DFT results

[r2SCAN+rVV10] C21H14BrFO2S (P-1): field gradient Vzz (S) = -20.1 ×10²¹ V/m², field gradient's asymmetry (S) = 0.19, quadrupole coupling size (S) = 33.7 MHz, highest NQR line (S) = 17.0 MHz, field gradient Vzz (Br) = 72.4 ×10²¹ V/m², field gradient's asymmetry (Br) = 0.06
[r2SCAN] AgTeO4 (P-1): field gradient Vzz (Ag) = -5.98 ×10²¹ V/m², field gradient's asymmetry (Ag) = 0.35